Zr3NiO (space group Cmcm), (130) surface, no spin by DFT (PBEsol) -> WF 3.7 eV
C6H16I2N2Pt (space group C2/c) by r2SCAN+rVV10 -> computed minimum direct band gap 2.67 eV, computed E_gap with SO coupling 2.41 eV
yttrium cobalt ruthenium phosphide (YCoRuP2) (space group I-4m2) by DFT (r2SCAN) -> interband contribution to ε_2 at 0.5 eV 33, interband contribution to ε_2 at 0.75 eV 33, interband contribution to ε_2 at 1 eV 34, interband contribution to ε_2 at 1.25 eV 25, interband contribution to ε_2 at 1.5 eV 21, interband contribution to ε_2 at 2 eV 16
barium gold silicide (Ba2Au3Si) (space group Pmm2) by DFT (r2SCAN) -> atomic volume 28 Å³ per atom
Mg2Ni2AuZn5 (space group P4/mbm) by DFT (r2SCAN) -> principal EFG component V_zz at the Mg site -2.46 ×10²¹ V/m², (V_xx − V_yy)/V_zz at the Mg site 0.20, absolute value of the nuclear quadrupole coupling constant of magnesium 11.8 MHz, Mg NQR frequency ν_NQR (highest line) 3.52 MHz, (V_xx − V_yy)/V_zz at the Ni site 1
thallium beryllium fluoride (Tl2BeF4) (space group Pnma) by DFT (r2SCAN) -> root-mean-square displacement of Tl along one axis at 0 K 0.047 Å, root-mean-square displacement of Be along one axis at 0 K 0.067 Å, root-mean-square displacement of F along one axis at 0 K 0.084 Å
AgAlSiSe4 (space group I-4), Se(Al) defect by r2SCAN+rVV10 with HSE06 band edges (remark: further charges may be stable) -> acceptor ionization energy (0/1-) 1.27 eV, E_c − ε(0/1-) 1.67 eV, ε(1-/3-) − E_v 2.37 eV, E_c − ε(1-/3-) 0.57 eV
Ag16Hg8FeSn7Se8S24 (space group Cm) by r2SCAN+rVV10 -> bulk elastic modulus 51 GPa
spinel Y2CdSe4 (space group Fd-3m), at 300 K by r2SCAN+rVV10 -> lattice thermal conductivity 3.7 W/m-K, isotopically pure lattice thermal conductivity 3.7 W/m-K, lattice thermal conductivity including grain-boundary scattering (100 nm grains) 1.9 W/m-K, lattice heat diffusivity 2.6 mm²/s, volumetric specific heat at constant volume 1.40 MJ/(m³ K), C_v-weighted anharmonic phonon linewidth as % of frequency 1.7
Ba3(VO)2(PO4)4 (space group P-1), at 300 K by DFT (r2SCAN) -> median phonon group velocity (heat-carrying modes, minimum-κ direction) 1.4 km s⁻¹, median relaxation time τ of the heat carriers in the most thermally resistive direction 3.4 ps
Mn-Al compound Mn3Al10 (space group P63/mmc), double counting: fixed, bands: r2scan, kelvin: 600 by r2SCAN+DMFT at 600 K with a fixed double counting, paramagnetic -> computed paramagnetic-phase band gap from dynamical mean-field theory 0.0 eV, largest long-lived local moment along one axis in paramagnetic DMFT 0.87 Bohr magnetons, max. local √⟨m_z²⟩ (DMFT) 2.06 Bohr magnetons
ordered W0.5Mo0.5SeS (space group Pm), temperature: 300 by r2SCAN+rVV10 -> κ_L along the highest-κ direction at room temperature (r2SCAN, BTE) 69.18 W/m-K, r2SCAN-BTE orientationally averaged lattice thermal conductivity at room temperature in the isotopically pure limit 44.34 W/m-K, fractional four-phonon contribution to the inverse lifetime of heat-carrying phonons at room temperature from Boltzmann transport theory at the r2SCAN level 2.0 %, r2SCAN BTE mean free path Λ_50 at 50% thermal conductivity accumulation at room temperature 180.2 nm, κ_lat along the a axis at room temperature from the phonon Boltzmann equation in r2SCAN 51.49 W/m-K, κ_ph(300 K) parallel to b from the Peierls–Boltzmann equation at the r²SCAN level 69.18 W/m-K